Within r²SCAN, FrCdCl₃ in Pm3̄m, #221 is found to have a softest optical mode frequency at q = 0 (negative if unstable) of 49.96 cm-1, a ⟨ε_∞⟩ of 3.281, a long-wavelength refractive index n_∞ averaged over polarisation directions of 1.811 and an optical birefringence (extraordinary minus ordinary) of 0.000.
Within r²SCAN, LaCoGe₂ in Cmcm, #63 is found to have a maximum atomic magnetic moment μ_max of 1.06 Bohr magnetons, a magnetic polarization J of 0.00 T, an absolute value of the spin polarization at E_F of 0.00 % and an E(lowest non-FM order) − E(FM) of -36 meV per magnetic atom.
NaGa3O2F6 in P-3m1 was studied in r2SCAN with spin–orbit coupling, where its valence-band spin splitting Δ_v equals 0.00 meV, its valence-band spin-splitting coefficient α equals 0.00 eV Å, its energy separation of the spin-split conduction bands equals 0.00 meV and its spin-splitting strength α in the conduction band equals 0.00 eV Å.
A Hᵢ center in BiCuO₂ in P2₁/m, #11 (growth conditions giving the lowest defect formation energy) was studied in r2SCAN+rVV10 with HSE06 band edges, where its formation energy with the Fermi level at midgap equals 0.62 eV.